## BiYO<sub>2</sub>I<sub>2</sub> (P4mm, tetragonal), 2D sheet, 1L
LDA results
remark: doubtful: it includes the strain energy of another functional's geometry
formation energy per atom: -2.2 eV/atom

## Ge<sub>2</sub>SnSSe<sub>2</sub> (C2, monoclinic), C2 chemical order, 50% hetero-pairs
PET-OMAD-S (machine-learned potential) results
formation energy per atom: -0.3 eV/atom

## Sn<sub>2</sub>WS<sub>4</sub>Se<sub>2</sub> (P1, triclinic), ordered P1 structure
PET-OMat-S (machine-learned potential) results
remark: doubtful: it includes the strain energy of another functional's geometry
formation energy per atom: -0.4 eV/atom

## PdTa<sub>2</sub>Se<sub>2</sub>S<sub>4</sub> (C2/m, monoclinic)
r²SCAN+rVV10 results
formation energy per atom: -0.9 eV/atom

## KLiTlBi (R3m)
PBEsol results
formation energy per atom: -0.3 eV/atom

## RuMnCsO<sub>6</sub> (P-31m, trigonal)
PBEsol results
formation energy per atom: -1.3 eV/atom

## Ga<sub>2</sub>MgSeSTe<sub>2</sub> (P1, triclinic)
r²SCAN+rVV10 results
formation energy per atom: -0.8 eV/atom

## ordered Mg<sub>0.8</sub>Zn<sub>0.2</sub>Se<sub>0.2</sub>Te<sub>0.8</sub> (R3m, rhombohedral)
AM05 results
remark: doubtful: it includes the strain energy of another functional's geometry
formation energy per atom: -0.8 eV/atom

## SnV<sub>5</sub> (Cmmm, orthorhombic)
r²SCAN+SOC results
formation energy per atom: -0.1 eV/atom

## CsCl-type TlBr (Pm-3m)
r²SCAN+rVV10 results
formation energy per atom: -1.0 eV/atom
lab value: formation enthalpy = -0.891 eV/atom (298 K)

## TiNiO<sub>3</sub> (P1, triclinic)
r²SCAN+U results
formation energy per atom: -2.5 eV/atom
lab value: TiNiO3 (R-3): formation enthalpy = -287.35 kcal/mol (298 K)

## GaMnCoO<sub>4</sub> (P4<sub>1</sub>22, tetragonal)
r²SCAN+U results
formation energy per atom: -1.8 eV/atom

## Ba2EuCl7 (P21/c)
r²SCAN+rVV10 results
formation energy per atom: -2.8 eV/atom

## Fe<sub>2</sub>VScC (P4/mmm, tetragonal)
OFR2 results
formation energy per atom: -0.1 eV/atom

## chalcopyrite BeSiN<sub>2</sub>
r²SCAN results
formation energy per atom: -1.4 eV/atom

## BiAtCl2 (C2/m)
r²SCAN+rVV10 results
formation energy per atom: -0.9 eV/atom

## BiY<sub>3</sub>S<sub>6</sub> (C2/m, monoclinic)
r²SCAN+rVV10 results
formation energy per atom: -1.8 eV/atom

## MoSiC2 (R3m)
r²SCAN results
formation energy per atom: 0.1 eV/atom

## TiSe<sub>2</sub>O<sub>6</sub> (P2<sub>1</sub>/c, monoclinic)
r²SCAN results
formation energy per atom: -1.6 eV/atom

## BaLi<sub>2</sub>O<sub>2</sub> (P-3m1, trigonal)
PBEsol results
formation energy per atom: -2.0 eV/atom

## SiTe<sub>3</sub> (P4<sub>1</sub>, tetragonal)
r²SCAN+rVV10 results
formation energy per atom: -0.1 eV/atom

## MnCa<sub>2</sub>O<sub>4</sub> (Cmce, orthorhombic)
r²SCAN+U results
formation energy per atom: -2.8 eV/atom

## Sn<sub>6</sub>Ir<sub>7</sub>Y<sub>4</sub> (Im-3m, cubic)
r²SCAN results
formation energy per atom: -0.8 eV/atom

## BiSnF5 (P21)
r²SCAN+rVV10 results
formation energy per atom: -2.5 eV/atom

## In<sub>3</sub>CuAg<sub>12</sub> (P4/mmm, tetragonal)
N12 results
remark: doubtful: it includes the strain energy of another functional's geometry
formation energy per atom: 0.0 eV/atom

## TiRuCoP2 (I-4m2)
MS1 results
formation energy per atom: -0.6 eV/atom

## CrWZr (Imma, orthorhombic)
r²SCAN results
formation energy per atom: 0.0 eV/atom

## ordered Mg<sub>0.125</sub>Cd<sub>0.875</sub>O (P3m1, trigonal)
r²SCAN results
formation energy per atom: -1.4 eV/atom

## FeI<sub>2</sub>Br (Imm2, orthorhombic)
r²SCAN+U+rVV10 results
formation energy per atom: -0.3 eV/atom

## AgPtTi (I4mm, tetragonal)
PET-OMat-S (machine-learned potential) results
formation energy per atom: -0.5 eV/atom

## Pt<sub>5</sub>Cr (Cmmm, orthorhombic)
r²SCAN results
formation energy per atom: -0.2 eV/atom

## AgZn3 (Pmmn)
r²SCAN results
formation energy per atom: 0.0 eV/atom
lab value: AgZn3 (P63/mmc): formation enthalpy = -21.8 kJ/mol (298 K)